PtPb2 (Pa-3) was studied in PBE, where its magnetic moment equals 0.00 μB per formula unit. Nd5Fe4Ni15B6 (P6/mmm) was studied in r²SCAN (remark: 4f moments left out; the magnetic order is undecided), where its total magnetic moment equals 0.00 μB per formula unit. Within HSE06, TiTaO4 (P2/c) is found to have a magnetic moment of 1.00 μB/formula unit. CoAuSn2 (P-3m1) was studied in r²SCAN+rVV10 (remark: the magnetic order is undecided), where its magnetic moment per formula unit equals 0.00 μB.